Computed values

## magnesite (magnesium carbonate), S on the O site
r2SCAN with HSE06 band edges results
remark: further charges may be stable
unpaired electrons (charge +2): 0.00
unpaired electrons (charge +1): 1
unpaired electrons (charge 0): 0.00

## triclinic MnCr3P6O24 (space group P1)
r2SCAN+U results
energy above hull: 73 meV/atom
density: 3.15 g/cm³

## ZrNiPtIn (space group F-43m)
r²SCAN results
formation energy: -0.68 eV/atom

## cubic Sn4Rh4Ba3 (space group I-43m)
r²SCAN results
colour CIELAB (L*): 74
colour CIELAB (a*): -3
colour CIELAB (b*): 2
colour CIELAB (C*): 4

## HgxCd1−xS (x = 0.1875)–MgS1−xTex (x = 0.25) heterointerface, (001) orientation, at the in-plane lattice constant of InP
HSE06 with spin–orbit coupling results
electron barrier from the first layer into the second: 1.598 eV
hole barrier from the first layer into the second: -0.237 eV
calculated first layer's gap: 1.727 eV
calculated second layer's gap: 3.087 eV

## trigonal WSc2Ba3O9 (space group P-3m1)
r²SCAN results
mean on site force constant (Ba): 104 N/m
mean on site force constant (Sc): 260 N/m
mean on site force constant (W): 589 N/m
mean on site force constant (O): 176 N/m

## RbP2IO8 (space group C2/m)
r²SCAN results
distance to the next valence band: 0.64 eV

## hexagonal SnCuHf (space group P63mc)
r²SCAN results
spin polarisation of the current, negative for the minority spin: 0.00 %
lowest plasma frequency of any direction: 2.30 eV
highest plasma frequency of any direction: 4.81 eV
resistivity times mean free path: 23.1 10⁻¹⁶ Ω m²
resistivity times mean free path, along the best axis: 12.0 10⁻¹⁶ Ω m²
resistivity times mean free path, along the worst axis: 43.1 10⁻¹⁶ Ω m²

## amorphous hafnium silicon oxynitride (Si/(Hf+Si) = 0.13, N/(N+O) = 0.31)
r2SCAN+rVV10 results
remark: a learned potential made the glass; this method failed its lab check; its conductivities tend to be low
Allen-Feldman thermal conductivity (600 K): 0.942 W/(m K)

## orthorhombic Al4CO4 (aluminium tetraoxycarbide) (space group Cmc21), CB electrons
r2SCAN with spin–orbit coupling results
Seebeck coefficient at 600 K (doping 1e+18 per cm³): -465 μV/K
Seebeck coefficient at 600 K (doping 1e+19 per cm³): -270 μV/K
Seebeck coefficient at 600 K (doping 1e+20 per cm³): -104 μV/K

## monoclinic VTi2Se4 (space group Cm)
r²SCAN results
bulk modulus: 66 GPa

## orthorhombic InI (indium monoiodide) (space group Pnma), H interstitial
the study of a defect (r2SCAN, against HSE06's band edges) results
defect's formation energy in mid-gap, under the growth that favours it: 1.49 eV

## monoclinic IrAg2O4 (space group C2/m)
r²SCAN results
states at the Fermi level per eV per atom of its element (Ag 4d): 0.18
states at the Fermi level per eV per atom of its element (Ir 5d): 1.08
states at the Fermi level per eV per atom of its element (O 2p): 0.37

## hexagonal Ru19Ce5P12 (space group P-62m)
r²SCAN results
mean Bader basin volume (Ce): 17.8 Å³
mean Bader basin volume (Ru): 15.2 Å³
mean Bader basin volume (P): 13.5 Å³

## orthorhombic TiBaAs2 (space group Cmcm)
r2SCAN+rVV10 results
formation energy: -1.15 eV/atom

## orthorhombic GaNi2LaN (space group Cmcm)
r²SCAN results
reflectance (450 nm): 46 %
reflectance (550 nm): 53 %
reflectance (633 nm): 57 %
reflectance (650 nm): 57 %

## tetragonal Pb2Au2La (space group I4/mmm)
GGA-PBEsol results
lowest optical phonon at the zone centre (negative if imaginary): -46.28 cm⁻¹

## rhombohedral Mg2SeS (space group R-3m)
HSEsol results
volume: 18.6 Å³/atom

## apatite-type Sr5As3O12Cl
r²SCAN results
strongest infrared line: 811 cm-1
strongest infrared line's intensity: 2968 km/mol
total infrared intensity: 9652 km/mol
highest polar longitudinal frequency: 876 cm-1

## tetragonal ZnSc2Sb4 (space group P-4m2)
LAK results
remark: doubtful: the k-mesh, or the interpolation on it, may be too coarse
density of states within about 0.2 eV of the Fermi level: 0.305 states/eV per atom

## KReO4 (space group P21/c)
HSE results
calculated band gap: 5.91 eV

## monoclinic V2O5(001)/perovskite SrBiO3(011) stack
r2SCAN+rVV10 results
work of separation: 0.73 J/m²
shortest distance across: 2.55 Å
interface dipole: 3.68 eV

## Tl3NpS3 (space group P21/m)
HSE results
calculated least direct gap: 0.80 eV

## trigonal Cr2N (chromium heminitride) (space group P-31m), (0001) surface plane, terminated by half a layer of N over Cr
r²SCAN results
surface energy: 2.30 J/m2